* C1 Ge4 Sn1 [P3m1]: PET-MAD-S 1.6 (machine-learned potential) unit cell volume (Z = 1) 126.1 Å³
* Si5 Sn1 [P-3m1]: PET-OMAD-S (machine-learned potential) cell volume (Z = 2) 263.0 Å³